MnPtBi [P42/mmc] / DFT-PBEsol (remark: another spin order may be lower) / magnetic moment per formula unit 4.42 μB
VMn5Ga4 [P4/mmm] / DFT-r2SCAN (remark: doubtful) / net moment 12.57 μB/formula unit
MgPt(CN)2 [I4/mmm] / DFT-r2SCAN / total magnetic moment 0.00 μB per formula unit
LiYTeS [R3m] / DFT-HSE06 / magnetic moment per formula unit 0.00 μB